crystal & space group & case & functional & remark & result & measured \\
\hline
C$_{12}$H$_{11}$N$_{3}$O$_{5}$ & P2$_{1}$ & - & r2SCAN+rVV10 & - & hole mass (along b) 1.6 m_e & - \\
In2GaTe2Se & I4mm & - & HSEsol & - & density of states within about 0.4 eV of the Fermi level 0.386 states/eV per atom & - \\
3C-SiC & - & $\mathrm{Al_{Si}}$ & HSE & - & transition level above valence band (0/-1) 0.18 eV; transition level below conduction band (0/-1) 2.05 eV & SiC (3C, F-43m): defect level above the valence band = 270 meV, or 0.27 eV (for Al, acceptor, shallowest site), defect level above the valence band = 254 meV (for Al, acceptor, photoluminescence) \\
CeTeCl & P4/nmm & - & GAM & - & density of states within about 0.4 eV of the Fermi level 2.339 states/eV per atom; spin polarisation near the Fermi level 96.11 %; largest spin moment on one atom 1.104 μB & - \\
C$_{16}$H$_{18}$O$_{4}$ & P2$_{1}$/c & - & r2SCAN+rVV10 & - & mean electron effective mass 1.90 m_e & - \\
SrRh$_{2}$Sb$_{2}$ & I4/mmm & - & r²SCAN & - & states at the Fermi level 0.64 per eV per atom & - \\
CdGa$_{4}$P$_{4}$Se & R3m & - & PET-MAD-S 1.6 (machine-learned potential) & - & shear modulus (Hill average) 40.51 GPa; Young's modulus (Hill average) 102.2 GPa; elastic constant C11 131.3 GPa; elastic constant C12 41.55 GPa; elastic constant C13 35.06 GPa; elastic constant C33 155.9 GPa & - \\
Rb$_{2}$Sc$_{2}$NpTe$_{6}$ & C2/m & - & r2SCAN+rVV10 & - & energy above hull 31 meV/atom; cohesive energy 4.10 eV/atom; density 5.13 g/cm³; formation energy with spin-orbit coupling -1.362 eV/atom & - \\
Mg$_{2}$AgAu$_{4}$In & R$\bar{3}$m & - & r²SCAN & - & states at the Fermi level per eV per atom of its element (Ag 4d) 0.041; states at the Fermi level per eV per atom of its element (Au 5d) 0.054; states at the Fermi level per eV per atom of its element (In 5s) 0.099; states at the Fermi level per eV per atom of its element (In 5p) 0.40 & - \\
BaSr2Ag3O6 & C2/m & - & HSE & doubtful: it includes the strain energy of another functional's geometry & formation energy -1.38 eV/atom & - \\
La$_{2}$Si$_{2}$O$_{7}$(011)/AlInP$_{2}$(112) [zincblende (110)] interface & - & - & r2SCAN+rVV10 with HSE06 band edges & - & valence offset (film less substrate) -2.75 eV; conduction offset (film less substrate) 2.01 eV & - \\
amorphous Ge31As25Sb13Te31 & - & - & r2SCAN+rVV10 & a learned potential made the glass & density 5.49 g/cm³ & - \\
YCrSi$_{2}$ & Cmcm & - & r²SCAN & - & states at the Fermi level per eV per atom of its element (Y 4d) 0.21; states at the Fermi level per eV per atom of its element (Cr 3d) 0.46; states at the Fermi level per eV per atom of its element (Si 3p) 0.14 & - \\
SnPb$_{3}$S$_{3}$Se & Pmmm & - & GGA-PBEsol & without LO-TO splitting & highest zone-center phonon frequency 201 cm-1 & - \\
In3Ga & Imm2 & - & r²SCAN & - & electrons per atom (filled shells, In 5s) 1.3; band centre from the Fermi level (filled shells, In 5s) -4.49 eV; electrons per atom (filled shells, In 5p) 1.7; band centre from the Fermi level (filled shells, In 5p) -3.74 eV; electrons per atom (filled shells, Ga 4s) 1.4; band centre from the Fermi level (filled shells, Ga 4s) -5.21 eV & - \\
EuPdPt & Imma & - & r²SCAN & - & interband ε2 (0.5 eV) 52; interband ε2 (0.75 eV) 39; interband ε2 (1 eV) 30; interband ε2 (1.25 eV) 23; interband ε2 (1.5 eV) 26; interband ε2 (2 eV) 25 & - \\